## ZrO2 (P21/c), La migration by the interstitial mechanism, monoclinic, charge +3
r²SCAN results
3D migration energy E_m (upper bound): 2.45 eV